Computed values

r2SCAN+U run on MgMnVO4 in C2221 finished: electron occupation of the 3d subshell per manganese atom = 5.2, centre of gravity of the occupied Mn 3d states with respect to the top of the valence band = -2.61 eV, electron occupation of the 3d subshell per vanadium atom = 2.9, centre of gravity of the occupied V 3d states with respect to the top of the valence band = -3.49 eV, electron occupation of the 2p subshell per oxygen atom = 5.2, centre of gravity of the occupied O 2p states with respect to the top of the valence band = -3.82 eV
r2SCAN+rVV10 run on monoclinic Pb2Tl2Se3 in C2/m finished: electron occupation of the 4p subshell per selenium atom = 4.5, centre of gravity of the occupied Se 4p states with respect to the top of the valence band = -2.37 eV
r²SCAN run on hexagonal AlRhHf in P-62m finished: electron occupation of the 5d subshell per hafnium atom = 2.9, occupied Hf 5d band centre relative to EF = -2.64 eV, electron occupation of the 4d subshell per rhodium atom = 8.3, occupied Rh 4d band centre relative to EF = -3.15 eV, electron occupation of the 3p subshell per aluminum atom = 2.2, occupied Al 3p band centre relative to EF = -3.12 eV
r²SCAN run on ScFeRu2C in P4/mmm finished: electron occupation of the 2p subshell per carbon atom = 3.3, occupied C 2p band centre relative to EF = -5.61 eV